DFT results

CuSbCl6 (space group R3) | r2SCAN+rVV10 | unit-cell volume (hexagonal axes, Z = 3) 594.5 Å³
WCo3Si5 (space group I-4m2) | AM05 | unit-cell volume 235.8 Å³ | number of formula units Z 2
La2YAlO6 (space group R-3) | DFT (PBE) | unit-cell volume (hexagonal axes, Z = 3) 399.4 Å³
La2FeVS6 (space group Fm-3m) | DFT (PBEsol) | unit-cell volume 748.4 Å³ | number of formula units Z 4
In4B4As3Bi5 (space group Pmm2) | PET-MAD-S 1.6 (machine-learned potential) (remark: doubtful: it relaxed to a cell whose proportions differ from the given one's by over 8%) | unit-cell volume 412.0 Å³ | number of atoms in the cell 16
antifluorite Rb2Se (space group Fm-3m) | DFT (PBEsol) | unit-cell volume 502.2 Å³ | number of atoms in the cell 12 | volume per atom 41.85 Å³
Ca2ZnP2 (space group P21/c) | DFT (r2SCAN) | unit-cell volume (20 atoms) 438.4 Å³ | volume per atom 21.92 Å³
Al3InGa2P2Sb4 (space group C2) | DFT (r2SCAN) | unit-cell volume (24 atoms) 644.5 Å³ | volume per atom 26.86 Å³